Compound, Space group, Case, Theory, Remark, Result
Pu2Rh2In, P4/mbm, "(100) surface, 7.4 Å film", DFT (PBEsol), -, avg. NN distance r_NN 2.702 angstrom; slab thickness d between the centres of the outermost atoms 6.115 angstrom; shortest nearest-neighbor distance 2.672 angstrom
Ti4SbN2S, #187, on the lattice of Ti4AsN2S, DFT (PBEsol), -, calculated E_g 0.00 eV
Nb2Se9, P-1, at 300 K, r2SCAN+rVV10, -, lattice thermal conductivity 1.3 W/(m K); lattice thermal conductivity κ_l in the absence of isotopic disorder 1.3 W/(m K); κ_ph with boundary scattering for 100 nm grains 1.0 W/(m K); thermal diffusivity due to phonons 0.88 mm²/s; C_V/V 1.50 MJ/(m³ K); heat-capacity-weighted anharmonic phonon linewidth as a percentage of frequency 3.2
Ti3SiC2 (0001)/NiSi2 (110), -, -, r2SCAN+rVV10, -, W_sep 4.33 J/m2; shortest interatomic distance across the interface 2.44 angstrom; contact potential 0.116 eV
PdIn6, #123, -, r2SCAN meta-GGA, -, d_NN(Pd–In) 2.79 angstrom; shortest In–In distance 3.18 angstrom
beta-NaFeO2-type MgSnN2, -, -, r2SCAN+SOC, -, VB spin splitting 2 meV; coefficient α of the SOC-induced valence-band spin splitting 0.05 eV Å; conduction band spin-splitting energy 0.00 meV
Gd3VO7, C2221, -, r2SCAN meta-GGA, -, density of states effective mass for electrons 2.2 m_e; effective density of states in the conduction band at room temperature 8.4e+19 per cm³; energy of the next same-spin conduction band above the lowest conduction band 0.10 eV; hole effective mass 2.2 m_e; density-of-states mass m_d* for holes 2.3 m_e; valence-band effective DOS at room temperature 8.8e+19 per cm³
A15 Nb3Ge, Pm-3n, (111) surface, r2SCAN meta-GGA, -, WF 3.78 eV
Rb3Pa3TiS8, #166, -, r2SCAN+rVV10, -, energy above the convex hull 78 meV per atom; energy of cohesion 5.23 eV atom⁻¹; ρ_calc 4.95 g/cc; formation energy per atom including spin-orbit coupling -1.727 eV atom⁻¹
FePd6Zn5, C2/m, -, r2SCAN meta-GGA, -, mean Fe Bader volume 10.9 Å3; mean Pd Bader volume 16.7 Å3; mean Zn Bader volume 11.2 Å3
ZrTi2O6, #1, -, r2SCAN meta-GGA, -, formation enthalpy -3.43 eV atom⁻¹
ordered Zr2In0.5Ga0.5, #12, -, SevenNet-0 (machine-learned potential), doubtful: it relaxed to a cell whose proportions differ from the given one's by over 8%, frequency of the lowest Γ-point optical mode (negative values denote imaginary frequencies) 39.62 cm⁻¹
Ca5MgTe6, #12, "substitutional La impurity at the Ca site, site 2a at 0 0 0, in the growth that favours it most", r2SCAN+rVV10 with HSE06 band edges, -, midgap formation energy -0.35 eV
Rb2KSbSe4, I-42m, -, r2SCAN+rVV10, -, d_NN(Sb–Se) 2.51 angstrom; d_NN(K–Se) 3.23 angstrom; d_NN(Rb–Se) 3.37 angstrom
CaLa2Pd, Cmcm, -, r2SCAN meta-GGA, -, average volume per atom 32.5 Å³ per atom
ordered Mg0.5Hg0.5O, #166, "substitutional Al impurity at the Mg site, in equilibrium with the phases into which the crystal would decompose", r2SCAN with HSE06 band edges, further charges may be stable, midgap formation energy 0.16 eV
Ba2AlNbO6, #225, substitutional Si impurity at the Al site, DD-RSH-CAM, further charges may be stable, (+1/0) thermodynamic transition level above the valence band edge 4.42 eV; (+1/0) thermodynamic transition level below the conduction band edge 1.14 eV
Sr7Nb6O21 (01-12), #148, "SrO termination above Sr, 2 O (out of 3 O) and SrO2", r2SCAN meta-GGA, -, WF 1.91 eV
SrFe4Sb12, #204, -, r2SCAN meta-GGA, -, shear modulus 52 GPa
CaCo2Mn4O12, #5, -, r2SCAN+U+rVV10, -, Curie temperature T_C 14 K; molecular-field ordering temperature 37 K; Curie–Weiss temperature 37 K; width of the magnon spectrum 11 meV
Sc8Zr2ZnIn, #139, -, MACE-MPA-0 (machine-learned potential), -, average volume per atom 23.4 Å³ per atom
RaMoO4, #88, -, r2SCAN shifted to the HSE06 gap, -, "direct optical absorption onset E_onset at 1 μm⁻¹ 5.80 eV; calculated absorption edge offset above E_g 0.16 eV; direct optical absorption onset E_onset at 10 μm⁻¹ 5.90 eV; linear absorption coefficient (direct transitions, 589 nm) 0.00 per μm; photovoltaic efficiency limit of a 0.5 μm film from direct optical transitions 0.0 %"
Y4C2O, Imma, -, r2SCAN meta-GGA, -, R at λ = 450 nm 28 %; R at λ = 550 nm 30 %; R at λ = 633 nm 33 %; R at λ = 650 nm 35 %
Bi2O2S, #139, -, HSE06+SOC, -, "ratio of a-axis electrical conductivity to relaxation time at 900 K without doping 0.012 ×10¹⁸ per Ω m s; σ_c/τ (undoped, 900 K) 0.0034 ×10¹⁸ per Ω m s"